DFT results

Sn<sub>5</sub>S<sub>2</sub>Se<sub>3</sub> (C2/m, monoclinic) by SevenNet-l3i5 (machine-learned potential) => cell volume 532.1 Å³, number of formula units Z 2
NbW<sub>3</sub>SSe<sub>7</sub> (P3m1, trigonal) by PBE+D3(BJ) => unit cell volume 237.8 Å³, number of formula units Z 1
SrAsH (P21/m) by rVV10+SOC => cell volume V 135.2 Å³, number of formula units Z 2, volume per atom 22.53 Å³
intermetallic MgMnPt<sub>2</sub> (Pmmm, orthorhombic) by r2SCAN => volume of the unit cell (4 atoms) 60.67 Å³
SrCa3Au2Sb2 (P-4m2) by SOGGA => unit-cell volume 208.4 Å³, number of formula units Z 1
Ga<sub>4</sub>As<sub>3</sub>Bi (P-43m, cubic) by PET-OMat-S+D3(BJ) (machine-learned potential) => unit-cell volume 200.9 Å³, number of formula units Z 1, volume per atom 25.11 Å³
intermetallic Re<sub>2</sub>Ag (Cmmm, orthorhombic) by PET-MAD-S 1.6 (machine-learned potential) (remark: doubtful: it relaxed to a cell whose proportions differ from the given one's by over 8%) => unit cell volume (Z = 4) 185.5 Å³
Hf<sub>2</sub>CTe (R-3m, rhombohedral) by r2SCAN => cell volume V (hexagonal axes) 213.7 Å³, number of atoms in the cell 12